Simulation summary

Formula, Symmetry, System, Theory, Remark, Result
Sc2AuSi, Amm2, -, r2SCAN meta-GGA, -, distance to the convex hull 28 meV atom⁻¹; cohesive energy per atom 4.87 eV per atom; electronic density of states at the Fermi level N(EF) 0.32 per eV per atom; unrenormalised electronic heat capacity coefficient 3.00 mJ/(mol K²); volumetric mass density 6.68 g/cm3; formation energy with SOC -0.864 eV per atom
IrBa4O6, #167, -, r2SCAN meta-GGA, -, "CV,m at 50 K 67 J/(mol K); CV,m at 100 K 133 J/(mol K); CV,m at 200 K 208 J/(mol K); CV,m at 298 K 239 J/(mol K); CV,m at 600 K 264 J/(mol K); CV,m at 1000 K 271 J/(mol K)"
In3CuCo, #156, +1% biaxial strain in the (11-20) plane, PBEsol+DMFT, -, Sommerfeld coefficient 6.685 mJ/(mol K²)
amorphous Ta62Si23B8Ni7, -, -, r2SCAN meta-GGA, a learned potential made the glass, vibrational entropy at 300 K 3.78 k_B per atom; energy of zero-point motion 39.3 meV atom⁻¹